Computed values

| Formula | Space group | Functional | Result |
|---|---|---|---|
| trigonal CoNi2Si6 | P-3m1, trigonal | MACE-MPA-0 (machine-learned potential) | volume of the conventional unit cell (Z = 1) 119.3 Å³ |
| Si4CS6 | F-43m | r2SCAN+rVV10 | unit cell volume 846.6 Å³; number of atoms in the cell 44 |
| GdIn3 | Pm-3m | HSE06+D3 | volume of the conventional unit cell (4 atoms) 93.72 Å³ |
| rhombohedral Ba4Se3 | R-3m, rhombohedral | r2SCAN+rVV10 | unit cell volume (hexagonal axes, 21 atoms) 867.5 Å³; volume per atom 41.31 Å³ |
| orthorhombic NaTl4 | Immm, orthorhombic | r²SCAN | cell volume V (Z = 2) 294.0 Å³ |
| beta-Ag2Te | P21/c | r2SCAN+rVV10 | volume of the unit cell (12 atoms) 269.8 Å³ |
| trigonal Hg3SnTe2F6 | P-3m1, trigonal | HSE06+D3 | cell volume V 257.4 Å³; number of atoms in the cell 12 |
| cubic ZrO2 | Fm-3m | HSE06 | unit cell volume 130.3 Å³; number of atoms in the cell 12 |